DFT results

Q: What does LDA give for D022 Ga3Ta (remark: doubtful)?
A: The average vF is 3.767 10⁵ m/s.